| Compound | Space group | Functional | Unit-cell volume [Å³] | Number of atoms in the cell |
|---|---|---|---|---|
| Ti₂PBi | P6₃/mmc, hexagonal | DFT (r2SCAN) | 150.4 | 8 |